Q: What does GGA-PBE give for B2 CuZr?
A: The cell volume (2 atoms) is 35.08 Å³.

Task: estimate the r²SCAN result for tetragonal As1 K1 Os1 (space group P4/nmm).
Answer: cell volume 179.2 Å³, number of formula units Z 2 and volume per atom 29.87 Å³

Task: estimate the r²SCAN+rVV10 result for orthorhombic Cs1 Hf1 Na1 S3 (space group Cmcm).
Answer: cell volume 673.2 Å³ and number of atoms in the cell 24

Q: What does r²SCAN give for rhombohedral Al2 Mg1 O6 Sn1 (space group R3)?
A: The cell volume (hexagonal axes) is 291.0 Å³, the number of atoms in the cell is 30 and the volume per atom is 9.700 Å³.

Q: What does LDA give for Ru2Ir3Ag (space group P4/mmm)?
A: The cell volume (Z = 1) is 84.18 Å³.

Q: What does GGA-PBEsol give for rhombohedral Al2 Bi1 P1 (space group R3m)?
A: The cell volume (hexagonal axes, Z = 3) is 315.4 Å³.

Task: estimate the r²SCAN result for orthorhombic Mn1 Rh2 Zr3 (space group Cmmm).
Answer: cell volume (Z = 4) 428.2 Å³

Task: estimate the PET-OMat-S (machine-learned potential) result for rhombohedral Al1 Fe6 Si1 (space group R3̄m).
Answer: cell volume (hexagonal axes) 270.4 Å³ and number of atoms in the cell 24